compound, symmetry, case, measured, method, result
MgNi3B, Pm-3m, -, -, r2SCAN meta-GGA, volume 11.2 Å³ per atom
monoclinic Ag2 Na2 Te4 U1, C2/m, -, -, r²SCAN+rVV10, net magnetic moment 0.00 μB per atom
orthorhombic Ag1 Cu9, Pmmm, -, -, r2SCAN meta-GGA, plasma frequency 8.46 eV; rms Fermi velocity 10.9 ×10⁵ m/s; resistivity times mean free path 7.64 ×10⁻¹⁶ Ω m²; lowest plasma frequency 8.26 eV; highest plasma frequency 8.77 eV; resistivity times mean free path along best axis 7.18 ×10⁻¹⁶ Ω m²
rhombohedral S1 Sb2 Te2, R-3m, -, -, HSE06 hybrid DFT, calculated band gap 0.50 eV
monoclinic Co1 Cu2 O5 Si1, C2/m, -, -, r²SCAN+U, "rms displacement at 298 K (Si, a) 0.069 Å; rms displacement at 298 K (Si, b) 0.071 Å; rms displacement at 298 K (Si, c) 0.063 Å; rms displacement at 298 K (O, a) 0.085 Å; rms displacement at 298 K (O, b) 0.085 Å; rms displacement at 298 K (O, c) 0.077 Å"
monoclinic Cu2 S1 Sn1 Te3 Zn1, Cm, -, -, r²SCAN+rVV10, bulk modulus 60 GPa
orthorhombic Br4 K1 Tl1, Pnma, -, -, r²SCAN+rVV10, formation energy -1.04 eV per atom
triclinic vanadium sesquioxide, P-1, -, "V2O3 (α-Al2O3 type (trigonal), R-3c): shear modulus 81.2 GPa (single crystal, 298 K, Hill average, ultrasonic pulse)", r²SCAN+U, shear modulus 75 GPa; Young's modulus 199 GPa
trigonal N5 Ta1 Ti2 W2, P3m1, -, -, r2SCAN meta-GGA, resistivity at 300 K 68.5 μΩ cm
FeVO4, P-1, -, "FeVO4 (phase I, P-1): band gap 2.1 eV", HSE06 hybrid DFT, calculated least direct gap 3.53 eV
Rb2K2BeAs2, R-3m, -, -, r²SCAN+rVV10, distance to the next valence band 0.00 eV
cubic gallium phosphide, Fm-3m, using the InP cell parameters, -, r2SCAN meta-GGA, mean distance to the nearest neighbour 2.747 Å; mean distance from the Ga site to its 6 nearest neighbours 2.747 Å
RbSn4S8, C2/m, at 300 K, -, r²SCAN+rVV10, median free path (heat carriers) 16 nm; median speed (heat carriers) 2.4 km/s; median lifetime (heat carriers) 6.0 ps
RbSbS2, P-1, "neutral Rb vacancy (site 1 of 2), 32-atom cell", -, r2SCAN meta-GGA, net spin moment of the cell 1 μB; largest spin moment on one atom 0.195 μB
orthorhombic Ag5 As1 F2 O4, Amm2, hole transport, -, HSE06 with spin–orbit coupling, highest power factor over relaxation time (300 K) 16 ×10¹⁰ W/(m K² s); highest power factor over relaxation time (600 K) 30 ×10¹⁰ W/(m K² s); highest power factor over relaxation time (900 K) 38 ×10¹⁰ W/(m K² s)
cubic Al1 Hf1 Li1 Ni1, F-43m, -, -, r2SCAN meta-GGA, energy above hull 6 meV/atom; cohesive energy 4.55 eV/atom; density 8.01 g/cm³; formation energy with spin-orbit coupling -0.500 eV/atom
hexagonal Pd1 Rh5 Sn3, P6₃/mcm, -, -, r2SCAN meta-GGA, absorption of a small sphere in water (400 to 700 nm) 18 μm²/μm³; absorption of a small sphere in water (700 to 1350 nm) 5.0 μm²/μm³
tetragonal Ir5 Mo1 V4(110) surface, P4/mmm, slab thickness = 3.9 Å, -, r²SCAN+SOC, calculated band gap 0.00 eV
monoclinic ordered GeSe₀.₈₇₅S₀.₁₂₅, Cc, -, -, optB86b-vdW, barrier to sliding 1.65 meV/Å²
cubic Hf1 Mo2(111) surface, Fd-3m, "terminated by half a layer of Hf, with Mo beneath and, on the other side, terminated by half a layer of Hf, with 3 Mo beneath", -, r2SCAN meta-GGA, mean surface energy 3.04 J/m²; mean tensile surface stress averaged over directions 2.0 N/m
monoclinic Ag1 Ge1 P3 Si1(11-1) surface, Cm, "AgGeSi-terminated, with P beneath", -, r2SCAN meta-GGA, work function 4.24 eV
rhombohedral Br4 Ca3 Sn1 Te2, R3m, -, -, HSE06+D3, calculated least direct gap 2.41 eV; density 4.34 g/cm³; energy above competing phases 35 meV/atom
tetragonal Al2 Co1 Ir2 Mn1 Ti2, P-4m2, "Zn replacing Mn, 1/4 substitution", -, DFT (PBEsol), substitution energy 0.68 eV
tetragonal Ir1 Pb1 Sn1, P4/nmm, superlattice period 1 + 1, -, DFT (PBEsol), volume 22.7 Å³ per atom
trigonal Hf1 La1 O6 Sb1, P312, for T = 600 K, -, r2SCAN meta-GGA, lattice thermal conductivity 3.1 W/(m K); isotopically pure lattice thermal conductivity 3.1 W/(m K); lattice thermal conductivity in 100 nm grains 2.5 W/(m K); lattice thermal diffusivity 1.1 mm²/s; isochoric heat capacity 2.67 MJ/(m³ K); heat capacity weighted anharmonic linewidth percent of frequency 3.0
cubic ZnTe(110) on tetragonal LaCuOSe(100), -, -, -, r²SCAN+rVV10 with HSE06 band edges, valence offset (film less substrate) -0.244 eV; conduction offset (film less substrate) -0.834 eV
B19 TiPd, Pmma, +2.4% isotropic strain within the (100) plane, -, r²SCAN+rVV10, density of states within about 0.2 eV of the Fermi level 1.050 states/eV per atom; mean Fermi velocity 3.043 10⁵ m/s
Ti3Fe2Rh, P4/mmm, -, -, r2SCAN meta-GGA, states at the Fermi level per eV per atom of its element (Ti 3d) 0.40; states at the Fermi level per eV per atom of its element (Fe 3d) 0.35; states at the Fermi level per eV per atom of its element (Rh 4d) 0.20
WFe2Pt, I-4m2, -, -, SevenNet-l3i5 (machine-learned potential), lowest optical phonon at the zone centre (negative if imaginary) -134.8 cm⁻¹
monoclinic As5 B1 Ga2 In2, C2, -, -, PET-OMAD-S+D3(BJ) (machine-learned potential), volume 22.0 Å³ per atom
monoclinic C₁₆H₁₄N₂O₄Pb(110) surface, C2/c, "terminated by half a layer of H, with H beneath, from the bulk band edges", -, r²SCAN+rVV10, surface ionization energy 5.03 eV
LuBiO3, C2/c, electrons, -, r²SCAN with spin–orbit coupling, Seebeck coefficient at 600 K (doping 1e+18 per cm³) -563 μV/K; Seebeck coefficient at 600 K (doping 1e+19 per cm³) -366 μV/K; Seebeck coefficient at 600 K (doping 1e+20 per cm³) -187 μV/K; Seebeck coefficient at 600 K (doping 1e+21 per cm³) -76 μV/K